First-principles data

DFT (PBEsol) predicts that CsCl-type CoZr has a unit cell volume (Z = 1) of 30.98 Å³.
DFT (PBE) gives SmCr2GaC in Cmcm a unit cell volume of 300.0 Å³ and a number of atoms in the cell of 20.
MACE-MPA-0+D3(BJ) (machine-learned potential) gives CO<sub>2</sub>-III a unit-cell volume of 202.0 Å³ and a number of formula units Z of 4.
r2SCAN meta-GGA predicts that SnPbS<sub>3</sub> in P4/mbm has a unit cell volume (Z = 2) of 238.4 Å³.
r²SCAN+rVV10 predicts that MgCd<sub>2</sub>S<sub>2</sub>Te in I-4m2 has a volume of the conventional unit cell (Z = 2) of 323.4 Å³.
DFT (PBE) gives Zn<sub>5</sub>Cd<sub>2</sub>STe<sub>6</sub> in R3m a volume of the unit cell (hexagonal axes) of 1259 Å³, a number of atoms in the cell of 42 and a volume per atom of 29.98 Å³.
DFT (PBEsol) predicts that SrPbBa<sub>2</sub>O<sub>4</sub> in Cmmm has a conventional cell volume of 302.7 Å³, a number of formula units Z of 2 and a volume per atom of 18.92 Å³.
DFT (PBE) gives CrB<sub>2</sub> in P6<sub>3</sub>/mmc a unit cell volume (6 atoms) of 48.78 Å³ and a volume per atom of 8.130 Å³.
r2SCAN meta-GGA gives Ir<sub>7</sub>Ru<sub>5</sub> in Cm a cell volume (Z = 2) of 333.6 Å³.
r²SCAN+rVV10 gives SnLa<sub>2</sub>S<sub>4</sub> in I-42d a conventional cell volume (28 atoms) of 665.0 Å³.
r²SCAN+U predicts that orthorhombic GaFeO<sub>3</sub> has a conventional cell volume (Z = 8) of 418.4 Å³.
r²SCAN+rVV10 gives HgCs<sub>2</sub>S in P3m1 a unit cell volume of 190.2 Å³ and a number of atoms in the cell of 4.
r2SCAN meta-GGA gives PtPd<sub>5</sub>Ni<sub>6</sub> in Immm a cell volume V (Z = 2) of 310.6 Å³.
PET-OMat-S (machine-learned potential) predicts that Ag<sub>2</sub>RuW in Amm2 has a unit cell volume of 261.6 Å³ and a number of atoms in the cell of 16.
DFT-LDA predicts that SnSi in Pmma has a unit cell volume (4 atoms) of 102.6 Å³.
PET-OMAD-S+D3(BJ) (machine-learned potential) predicts that ZrPbO<sub>3</sub> in Amm2 has a cell volume (10 atoms) of 141.3 Å³.
EAM (force field) gives Al<sub>2</sub>Ta<sub>3</sub>Ti<sub>3</sub> in R32 a volume of the unit cell (hexagonal axes) of 442.1 Å³ and a number of atoms in the cell of 24.
DFT (PBE) gives Zn<sub>6</sub>S<sub>5</sub>Se in P3m1 a volume of the conventional unit cell (12 atoms) of 248.4 Å³.
PET-OMat-S (machine-learned potential) predicts that AlSi2 in R-3m has a unit cell volume (hexagonal axes) of 158.7 Å³, a number of atoms in the cell of 9 and a volume per atom of 17.64 Å³.
MACE-MPA-0 (machine-learned potential) predicts that ZnHgMg<sub>2</sub>O<sub>4</sub> in P4/mmm has a unit cell volume (8 atoms) of 92.20 Å³.
r2SCAN meta-GGA gives BaZnAsF in P4/nmm a unit cell volume of 171.4 Å³ and a number of formula units Z of 2.
PET-MAD-S 1.6 (machine-learned potential) predicts that CaLaGeSn in Amm2 has a cell volume (Z = 2) of 230.0 Å³.
RPBE gives BaSrZr2O6 in Pmm2 a unit cell volume of 152.3 Å³ and a number of formula units Z of 1.
MACE-MPA-0 (machine-learned potential) gives PbGe<sub>3</sub>O<sub>8</sub> in P2 a volume of the unit cell of 128.0 Å³ and a number of formula units Z of 1.
PBEsol+U predicts that Fe<sub>2</sub>RuOsP<sub>8</sub> in C2/m has a unit-cell volume (24 atoms) of 321.4 Å³ and a volume per atom of 13.39 Å³.
DFT (PBEsol) predicts that VAl in Cmmm has a volume of the conventional unit cell of 55.43 Å³, a number of atoms in the cell of 4 and a volume per atom of 13.86 Å³.
DFT-LDA predicts that Al<sub>3</sub>GaAs<sub>4</sub> in R3m has a unit cell volume (hexagonal axes) of 535.3 Å³ and a number of formula units Z of 3.
SCAN+rVV10 predicts that InCuNiTi in F-43m has a conventional cell volume of 224.9 Å³ and a number of atoms in the cell of 16.
DFT-LDA predicts that AlInNSb in P3m1 has a conventional cell volume of 82.51 Å³, a number of formula units Z of 1 and a volume per atom of 20.63 Å³.
WC gives AlV<sub>2</sub>C in R-3m a volume of the unit cell (hexagonal axes, Z = 3) of 144.9 Å³.
DFT (PBEsol) predicts that V<sub>2</sub>Y<sub>2</sub>CSi<sub>2</sub> in C2/m has a unit cell volume (Z = 2) of 230.1 Å³.
DFT-LDA gives CuCaSb in P6<sub>3</sub>/mmc a unit cell volume of 130.8 Å³, a number of formula units Z of 2 and a volume per atom of 21.80 Å³.